Computed values

At the r2SCAN level, EuThGe2O7 [C2] shows a ΔE_hull of 64 meV/atom, an E_coh per atom of 5.97 eV/atom, a Fermi-level density of states of 0.13 per eV per atom, an unrenormalised electronic heat capacity coefficient of 3.3 mJ/(mol K²), a crystallographic density Dx of 6.19 g/cm^3 and a formation enthalpy with spin-orbit coupling of -2.720 eV/atom.
At the r2SCAN level, orthorhombic La3Pd2Ag3 [Cmcm, orthorhombic] shows a ΔE_hull of 31 meV/atom, an E_coh per atom of 4.11 eV/atom, a Fermi-level density of states of 0.55 per eV per atom, an unrenormalised electronic heat capacity coefficient of 10.24 mJ/(mol K²) and a crystallographic density Dx of 8.12 g/cm^3.
At the r2SCAN level, monoclinic Ag5ZnGa6 [C2/m, monoclinic] shows a ΔE_hull of 75 meV/atom, an E_coh per atom of 2.68 eV/atom, a Fermi-level density of states of 0.31 per eV per atom, an unrenormalised electronic heat capacity coefficient of 8.8 mJ/(mol K²) and a crystallographic density Dx of 8.39 g/cm^3.
According to r²SCAN+rVV10, orthorhombic Sr2BiSe4 [Pbam, orthorhombic] has a ΔE_hull of 105 meV/atom, an E_coh per atom of 3.89 eV/atom, a Fermi-level density of states of 0.59 per eV per atom, an unrenormalised electronic heat capacity coefficient of 9.73 mJ/(mol K²), a crystallographic density Dx of 5.60 g/cm^3 and a formation enthalpy with spin-orbit coupling of -1.388 eV/atom.
According to r2SCAN, orthorhombic Ni2CoS4 [Imma, orthorhombic] has a ΔE_hull of 0.0 meV/atom, an E_coh per atom of 4.22 eV/atom, a Fermi-level density of states of 0.44 per eV per atom, an unrenormalised electronic heat capacity coefficient of 7.21 mJ/(mol K²) and a crystallographic density Dx of 4.96 g/cm^3.
At the r2SCAN level, rhombohedral FeRh4Ge2 [R-3m, rhombohedral] shows a ΔE_hull of 0.0 meV/atom, an E_coh per atom of 5.34 eV/atom, a Fermi-level density of states of 0.29 per eV per atom, an unrenormalised electronic heat capacity coefficient of 4.83 mJ/(mol K²) and a crystallographic density Dx of 10.08 g/cm^3.
At the r2SCAN level, Sc6AsP2Se3 [C2/m] shows a ΔE_hull of 10 meV/atom, an E_coh per atom of 5.27 eV/atom, a Fermi-level density of states of 0.38 per eV per atom, an unrenormalised electronic heat capacity coefficient of 10.9 mJ/(mol K²) and a crystallographic density Dx of 4.47 g/cm^3.
According to r2SCAN, monoclinic Sr3Cu2As4 [C2/m, monoclinic] has a ΔE_hull of 45 meV/atom, an E_coh per atom of 3.63 eV/atom, a Fermi-level density of states of 0.04 per eV per atom, an unrenormalised electronic heat capacity coefficient of 0.81 mJ/(mol K²) and a crystallographic density Dx of 5.33 g/cm^3.
According to r²SCAN+rVV10, monoclinic CaLa2YSe4 [P2/m, monoclinic] has a ΔE_hull of 27 meV/atom, an E_coh per atom of 5.44 eV/atom, a Fermi-level density of states of 0.46 per eV per atom, an unrenormalised electronic heat capacity coefficient of 8.72 mJ/(mol K²) and a crystallographic density Dx of 5.72 g/cm^3.
At the r2SCAN level, cubic Ti6Al2C [Fm-3m, cubic] shows a ΔE_hull of 48 meV/atom, an E_coh per atom of 5.22 eV/atom, a Fermi-level density of states of 1.16 per eV per atom, an unrenormalised electronic heat capacity coefficient of 24.66 mJ/(mol K²) and a crystallographic density Dx of 4.21 g/cm^3.
According to r2SCAN, trigonal Mn2S3 [P-31c, trigonal] has a ΔE_hull of 41 meV/atom, an E_coh per atom of 3.94 eV/atom, a Fermi-level density of states of 0.41 per eV per atom, an unrenormalised electronic heat capacity coefficient of 4.85 mJ/(mol K²) and a crystallographic density Dx of 3.73 g/cm^3.
According to r2SCAN, ZrPt9Zn2 [P4/mmm] has a ΔE_hull of 6 meV/atom, an E_coh per atom of 5.62 eV/atom, a Fermi-level density of states of 0.70 per eV per atom, an unrenormalised electronic heat capacity coefficient of 19.8 mJ/(mol K²), a crystallographic density Dx of 17.93 g/cm^3 and a formation enthalpy with spin-orbit coupling of -0.607 eV/atom.
According to r2SCAN, monoclinic FeNi6Rh2 [C2/m, monoclinic] has a ΔE_hull of 21 meV/atom, an E_coh per atom of 4.87 eV/atom, a Fermi-level density of states of 0.86 per eV per atom, an unrenormalised electronic heat capacity coefficient of 18.36 mJ/(mol K²) and a crystallographic density Dx of 9.79 g/cm^3.
At the r2SCAN level, orthorhombic MnPtGe [Pnma, orthorhombic] shows a ΔE_hull of 21 meV/atom, an E_coh per atom of 4.75 eV/atom, a Fermi-level density of states of 0.29 per eV per atom, an unrenormalised electronic heat capacity coefficient of 2.07 mJ/(mol K²), a crystallographic density Dx of 11.04 g/cm^3 and a formation enthalpy with spin-orbit coupling of -0.472 eV/atom.
According to r2SCAN, rhombohedral Y4MgIn2 [R-3m, rhombohedral] has a ΔE_hull of 93 meV/atom, an E_coh per atom of 3.65 eV/atom, a Fermi-level density of states of 0.48 per eV per atom, an unrenormalised electronic heat capacity coefficient of 7.91 mJ/(mol K²) and a crystallographic density Dx of 5.00 g/cm^3.
According to r²SCAN+U, cubic RbMg4Mn6O15 [Im-3m, cubic] has a ΔE_hull of 0.0 meV/atom, a Fermi-level density of states of 0.04 per eV per atom, an unrenormalised electronic heat capacity coefficient of 2.9 mJ/(mol K²) and a crystallographic density Dx of 4.39 g/cm^3.
At the r2SCAN level, tetragonal FePt2 [I4/mmm, tetragonal] shows a ΔE_hull of 4 meV/atom, an E_coh per atom of 5.65 eV/atom, a Fermi-level density of states of 0.57 per eV per atom, an unrenormalised electronic heat capacity coefficient of 4.05 mJ/(mol K²), a crystallographic density Dx of 17.18 g/cm^3 and a formation enthalpy with spin-orbit coupling of -0.286 eV/atom.
At the r2SCAN level, Ca2RhZn6 [P-3m1] shows a ΔE_hull of 36 meV/atom, an E_coh per atom of 2.39 eV/atom, a Fermi-level density of states of 0.37 per eV per atom, an unrenormalised electronic heat capacity coefficient of 7.83 mJ/(mol K²) and a crystallographic density Dx of 5.95 g/cm^3.
At the r2SCAN level, orthorhombic SrCa2In2Ge [Cmcm, orthorhombic] shows a ΔE_hull of 60 meV/atom, an E_coh per atom of 3.05 eV/atom, a Fermi-level density of states of 0.36 per eV per atom, an unrenormalised electronic heat capacity coefficient of 5.04 mJ/(mol K²) and a crystallographic density Dx of 4.27 g/cm^3.
According to r2SCAN, tetragonal Gd3Cu2CmO8 [P4mm, tetragonal] has a ΔE_hull of 3 meV/atom, an E_coh per atom of 6.15 eV/atom, a Fermi-level density of states of 0.12 per eV per atom, an unrenormalised electronic heat capacity coefficient of 0.32 ×10⁻⁴ k_B/K per atom, a crystallographic density Dx of 8.96 g/cm^3 and a net magnetic moment of 0.00 μB per formula unit.
According to r2SCAN, rhombohedral La4Ag3In [R-3m, rhombohedral] has a ΔE_hull of 12 meV/atom, an E_coh per atom of 3.70 eV/atom, a Fermi-level density of states of 0.86 per eV per atom, an unrenormalised electronic heat capacity coefficient of 16.32 mJ/(mol K²) and a crystallographic density Dx of 7.21 g/cm^3.
According to r²SCAN+rVV10, trigonal Hg4CdTe5 [P3m1, trigonal] has a ΔE_hull of 8 meV/atom, an E_coh per atom of 1.91 eV/atom, a Fermi-level density of states of 0.004 per eV per atom, an unrenormalised electronic heat capacity coefficient of 0.09 mJ/(mol K²), a crystallographic density Dx of 7.42 g/cm^3 and a formation enthalpy with spin-orbit coupling of -0.236 eV/atom.
At the r2SCAN level, Sc7Pd2TeSe [Imm2] shows a ΔE_hull of 25 meV/atom, an E_coh per atom of 4.67 eV/atom, a Fermi-level density of states of 0.84 per eV per atom, an unrenormalised electronic heat capacity coefficient of 21.8 mJ/(mol K²), a crystallographic density Dx of 5.13 g/cm^3 and a formation enthalpy with spin-orbit coupling of -0.921 eV/atom.
At the r2SCAN level, orthorhombic ScIrSi2 [Pnma, orthorhombic] shows a ΔE_hull of 6 meV/atom, an E_coh per atom of 6.06 eV/atom, a Fermi-level density of states of 0.15 per eV per atom, an unrenormalised electronic heat capacity coefficient of 1.36 mJ/(mol K²), a crystallographic density Dx of 8.00 g/cm^3 and a formation enthalpy with spin-orbit coupling of -0.929 eV/atom.